Ta2Co3Ga (P6_3/mmc) was studied in r2SCAN, where its net magnetic moment μ equals 1.04 μB/atom.

Within r²SCAN+rVV10, RbCoTiTe3 (P2_1/m) is found to have a net magnetic moment μ of 0.00 μB/atom.

Within r2SCAN, Ca2PdZn3Ga4 (P-4m2) is found to have an electric field gradient (EFG) V_zz at calcium nuclei of 0.62 ×10²¹ V/m², an EFG asymmetry (Ca) of 0.68, a magnitude of C_Q(Ca) of 0.611 MHz and a highest ν_NQR(Ca) of 0.125 MHz.

La3Ni (Pnma) was studied in r2SCAN, where its percent expansion of the a axis for 1% volume expansion equals 0.35, its Δb/b (%) per 1% ΔV/V equals 0.52 and its relative change in cell parameter c (%) for a relative volume change of 1% equals 0.12.

Electrons in Na4SnO3 (Cc) was studied in HSE06+SOC, where its thermopower S with 1e+18 carriers/cm³ at 300 K equals -576 uV/K, its thermopower S with 1e+19 carriers/cm³ at 300 K equals -378 uV/K, its thermopower S with 1e+20 carriers/cm³ at 300 K equals -181 uV/K and its thermopower S with 1e+21 carriers/cm³ at 300 K equals -38 uV/K.

Within HSE06, Y6Al2C (Fm-3m) (remark: doubtful: it includes the strain energy of another functional's geometry) is found to have a formation energy per atom of -0.42 eV atom⁻¹.

Zn3AsP (I4_1/acd) was studied in r²SCAN+rVV10, where its shear modulus equals 35 GPa and its Young's modulus equals 89 GPa.

When Ge (cubic, Fd-3m) is measured, the thermal conductivity is 0.58 W/(cm K) (300 K). Within Boltzmann equation in r²SCAN, 4H-Ge (P6_3/mmc) is found to have a r2SCAN BTE coherent share of κ_lat at 300 K of 0.44 %, an anisotropy factor κ_lat(max)/κ_lat(min) at T = 300 K from the BTE with the r2SCAN meta-GGA of 1.19, a worst-direction phonon thermal conductivity k_ph at 300 K (Boltzmann transport, r2SCAN) of 38.93 W/m·K, a mean relative spectral width of the phonon modes at 300 K from Boltzmann transport theory at the r²SCAN level of 0.43 % and an isotropic average of the lattice thermal conductivity at 300 K at the r2SCAN level of 43.92 W/m·K.